| Crystal | Space group | Functional | in-plane ρ0 × λ (⊥ c) [10⁻¹⁶ Ω m²] | out-of-plane (c-axis) ρλ product [10⁻¹⁶ Ω m²] |
|---|---|---|---|---|
| WTiN | R3m | r2SCAN | 10.35 | 9.269 |